With r2SCAN, we obtain for ZrIr2Pd2 [Cmmm] a net moment of 0.00 μB per atom.